{"formula": "W8Hg", "sg": "I4/mmm", "case": "+3.6% uniaxial strain along [001], other dimensions held", "xc": "r2SCAN", "remark": "without LO-TO splitting", "highest zone-center phonon frequency [cm⁻¹]": 205}
{"formula": "Zn2P2Se6 (zinc phosphorus triselenide)", "sg": "C2/m", "xc": "r2SCAN+rVV10", "elastic constant (C11) [GPa]": 107, "elastic constant (C12) [GPa]": 34.8, "elastic constant (C13) [GPa]": 6.5, "elastic constant (C22) [GPa]": 108, "elastic constant (C23) [GPa]": 6.5, "elastic constant (C33) [GPa]": 34.0}
{"formula": "SmMn2O5 mullite", "xc": "r2SCAN+U", "bulk modulus [GPa]": 174}
{"formula": "Ni3In", "sg": "Pm-3m", "xc": "PBEsol", "electron phonon coupling lambda (carriers by spin, minority)": 0.32, "transport electron phonon coupling (carriers by spin, minority)": 0.36}
{"formula": "Na2FeO4 (sodium ferrate)", "sg": "Cmcm", "xc": "r2SCAN+U", "bulk over shear modulus": 2.25, "longitudinal sound speed [km/s]": 4.94, "transverse sound speed [km/s]": 2.61, "mean sound speed [km/s]": 2.91, "Debye temperature [K]": 365, "minimum lattice thermal conductivity [W/(m K)]": 1.0}
{"formula": "ZrNi2RuBe2", "sg": "Cmmm", "xc": "r2SCAN", "volume [Å³ per atom]": 12.0}
{"formula": "Pm-3m LaCd(110) on Ia-3 Dy2O3(110)", "xc": "r2SCAN+rVV10 with HSE06 band edges", "remark": "this method failed a lab check: a barrier's change between two metals on one substrate; 4f levels left out", "electron barrier [eV]": 0.83, "hole barrier [eV]": 4.66}
{"formula": "WCo4Ga3", "sg": "P4/mmm", "xc": "r2SCAN", "remark": "without LO-TO splitting", "highest zone-center phonon frequency [cm⁻¹]": 273}